When Be13Cu2Te14 (Pm, no. 6) is calculated with r2SCAN meta-GGA, the cell volume V is 648.7 Å³ and the number of formula units Z is 1. When ordered Sr0.5Ca0.5InAlSe4 (P422, no. 89) is calculated with HSE06 hybrid DFT, the cell volume V (14 atoms) is 392.1 Å³. When Al2InAs3 (P3m1, no. 156) is calculated with GFN1-xTB (tight binding), the cell volume V (6 atoms) is 138.8 Å³. We ran r2SCAN meta-GGA on Ba3Mn2WO9 (P-3m1) and found that its cell volume V is 196.2 Å³ and its number of formula units Z is 1.